DFT results

Au2Ga3 [P-3m1]
functional: DFT-r2SCAN
resistivity times mean free path along worst axis: 10.8 ×10⁻¹⁶ Ω m²

NaKRbSb [P-6m2, #187]
functional: DFT-PBEsol
remark: without LO-TO splitting
top optical phonon: 147 cm-1

Be2Mg3O2N2 [R-3m, #166]
functional: DFT-HSE06
net moment: 0.00 μB/atom

TaLi3O4 [Pmn21, #31], (230)-oriented surface, terminated by LiO (out of TaLi3O4), with Li2TaO3 (out of TaLi3O4) and TaLi3O4 beneath, from the bulk band edges
functional: DFT-r2SCAN
surface ionization energy: 6.78 eV

ThNaCsTe3 [P21/m, #11]
functional: r2SCAN+rVV10
energy above hull: 56 meV/atom
cohesive energy: 3.98 eV/atom
density: 5.21 g/cm³
formation energy with spin-orbit coupling: -1.350 eV/atom

OsMgPbO6 [P312, #149], Mössbauer hyperfine parameters of 189Os
functional: DFT-r2SCAN
isomer shift against a source of ¹⁸⁹Ir (Os): -2.43 mm/s

Ta2PtS4Se2 [C2/m, #12], under uniaxial strain of -1.2% in the [010] direction
functional: r2SCAN+D3(BJ)
density of states within about 0.2 eV of the Fermi level: 0.142 states/eV per atom
energy relative to the unstrained cell: 1.703 meV/atom
uniaxial stress, positive in tension: -2.155 GPa

Co2BiO6 [P-31m, #162]
functional: r2SCAN+U
remark: metallic, and in good metals electrons carry most of the heat
bulk over shear modulus: 2.23
longitudinal sound speed: 6.33 km/s
transverse sound speed: 3.35 km/s
mean sound speed: 3.75 km/s
Debye temperature: 514 K
minimum lattice thermal conductivity: 1.5 W/(m K)

Sn2Ni3Ca [P63/mmc, #194]
functional: DFT-r2SCAN
states at the Fermi level per eV per atom of its element (Ca 3d): 0.30
states at the Fermi level per eV per atom of its element (Ni 3d): 0.57
states at the Fermi level per eV per atom of its element (Sn 5s): 0.041
states at the Fermi level per eV per atom of its element (Sn 5p): 0.31

Zn3BeSe4 [Pm, #6], +1.6% (010) biaxial strain
functional: DFT-r2SCAN
energy relative to the unstrained cell: 4.504 meV/atom
mean in-plane stress, positive in tension: 2.095 GPa

amorphous Si55B45 oxynitride with 55% N
functional: r2SCAN+rVV10
remark: a learned potential made the glass
longitudinal speed of sound: 7.92 km/s
transverse speed of sound: 4.55 km/s

CdI2-type HfS2
functional: r2SCAN + spin-orbit coupling
remark: The undoped crystal's own electrons and holes change the coefficient by 10 μV/K or more up to 10¹⁸ per cm³ at 900 K, and the second set's often at heavier doping and lower temperature too. Those values hang on the gap, and on giving electrons and holes the same relaxation time. r2SCAN usually makes a gap too narrow. HSE06 gives these bands a gap of 1.84 eV
undoped Seebeck coefficient (900 K): -125 μV/K